| formula | space group | case | functional | remark | result |
|---|---|---|---|---|---|
| Li3Ag5F8 | R-3m | - | r²SCAN | - | average electron effective mass 0.60 m_e |
| Mg3Zn2Sn intermetallic | P4/mmm, tetragonal | 119Sn nuclear gamma resonance (NGR) spectrum | r²SCAN | - | Sn IS vs. CaSnO3 or SnO2 2.50 mm/s; Sn quadrupole splitting 0.49 mm/s; tin electric field gradient (Vzz) -5.87 ×10²¹ V/m²; (Vxx − Vyy)/Vzz at the Sn site 0.00 |
| Ti5ZnAl4 intermetallic | P4/mmm, tetragonal | - | r²SCAN | metallic, and in good metals electrons carry most of the heat | electronic thermal conductivity from the Wiedemann–Franz law at 300 K 28 W/mK; Pugh's ratio B/G 1.54; longitudinal sound velocity 7.20 km s⁻¹; S-wave velocity VS 4.25 km s⁻¹; average speed of sound 4.71 km s⁻¹; ΘD 556 K; κ_min 1.4 W/mK |
| lithiowodginite (LiTa3O8) | - | vacant Ta site, at (0.24, 0.09, 0.75), Wyckoff 8f, defect E_form minimized over allowed chemical potentials | r2SCAN with HSE06 band edges | - | defect formation energy at the valence band maximum (q = +3) 3.12 eV; defect formation energy at the valence band maximum (q = +2) 3.98 eV; defect formation energy at the valence band maximum (q = 0) 6.47 eV; defect formation energy at the valence band maximum (q = -1) 8.51 eV; defect formation energy at the valence band maximum (q = -2) 10.76 eV; defect formation energy at the valence band maximum (q = -3) 13.29 eV |